α-bismuth niobate was studied in DFT (r2SCAN), where its hull distance equals 0.0 meV/atom, its cohesive energy of the solid equals 5.65 eV atom⁻¹, its crystal density equals 7.24 g/cc and its formation enthalpy with spin-orbit coupling equals -2.227 eV atom⁻¹. Experiment gives BiNbO4 (phase not stated) a density of 7.297 g/cm³ (from XRD lattice parameters).
Within r2SCAN+rVV10, PbGe$_{2}$Br$_{6}$ (space group C2/m, monoclinic) is found to have a hull distance of 34 meV/atom, a cohesive energy of the solid of 2.93 eV atom⁻¹, a crystal density of 4.90 g/cc and a formation enthalpy with spin-orbit coupling of -0.660 eV atom⁻¹.
Within DFT (r2SCAN), TlMoO$_{2}$(PO$_{4}$) (space group Fddd, orthorhombic) is found to have a hull distance of 0.0 meV/atom, a cohesive energy of the solid of 5.20 eV atom⁻¹, a crystal density of 5.25 g/cc and a formation enthalpy with spin-orbit coupling of -2.046 eV atom⁻¹.
Within r2SCAN+U, HfGeVO6 (space group P42nm) is found to have a hull distance of 75 meV/atom, a crystal density of 6.97 g/cc and a formation enthalpy with spin-orbit coupling of -2.696 eV atom⁻¹.
Within DFT (r2SCAN), Pb$_{3}$O(OH)$_{2}$I$_{2}$ (space group C2/m, monoclinic) is found to have a hull distance of 15 meV/atom, a cohesive energy of the solid of 3.50 eV atom⁻¹, a crystal density of 6.32 g/cc and a formation enthalpy with spin-orbit coupling of -0.994 eV atom⁻¹.
Within r2SCAN+rVV10, C$_{27}$H$_{24}$FeN$_{2}$ (space group P1, triclinic) is found to have a hull distance of 173 meV/atom, a cohesive energy of the solid of 5.15 eV atom⁻¹ and a crystal density of 1.46 g/cc.
Within r2SCAN+rVV10, BaSb$_{2}$O$_{4}$ (space group C2/m, monoclinic) is found to have a hull distance of 7 meV/atom, a cohesive energy of the solid of 4.76 eV atom⁻¹, a crystal density of 5.11 g/cc and a formation enthalpy with spin-orbit coupling of -2.007 eV atom⁻¹.
Within r2SCAN+U, CuTiTeO$_{6}$ (space group C2/c, monoclinic) is found to have a hull distance of 67 meV/atom, a crystal density of 5.47 g/cc and a formation enthalpy with spin-orbit coupling of -1.715 eV atom⁻¹.
Within r2SCAN+U+rVV10, CrGe2Br6 (space group C2/m) is found to have a hull distance of 46 meV/atom and a crystal density of 4.40 g/cc.
Li$_{4}$Sc$_{3}$InS$_{8}$ (space group R-3m, rhombohedral) was studied in DFT (r2SCAN), where its hull distance equals 24 meV/atom, its cohesive energy of the solid equals 4.55 eV atom⁻¹ and its crystal density equals 3.05 g/cc.
Within r2SCAN+rVV10, TeS (space group P1, triclinic) is found to have a hull distance of 38 meV/atom, a cohesive energy of the solid of 2.75 eV atom⁻¹, a crystal density of 4.64 g/cc and a formation enthalpy with spin-orbit coupling of 0.039 eV atom⁻¹.
Within r2SCAN+rVV10, LaAuOSe (space group P2$_{1}$, monoclinic) is found to have a hull distance of 92 meV/atom, a cohesive energy of the solid of 5.49 eV atom⁻¹, a crystal density of 8.16 g/cc and a formation enthalpy with spin-orbit coupling of -2.087 eV atom⁻¹.
Within r2SCAN+rVV10, CrSeS (space group P-6m2, hexagonal) is found to have a hull distance of 214 meV/atom, a cohesive energy of the solid of 3.78 eV atom⁻¹ and a crystal density of 4.85 g/cc.
Within r2SCAN+rVV10, CsLiNbCl6 (space group P-31c) is found to have a hull distance of 68 meV/atom, a cohesive energy of the solid of 3.78 eV atom⁻¹ and a crystal density of 2.67 g/cc.
Within r2SCAN+U, NaPuMoO4(SO4) (space group I-4) is found to have a hull distance of 0.0 meV/atom and a crystal density of 5.66 g/cc.
Rb$_{6}$MnCl$_{8}$ (space group Fm-3m, cubic) was studied in r2SCAN+U+rVV10, where its hull distance equals 36 meV/atom and its crystal density equals 2.66 g/cc.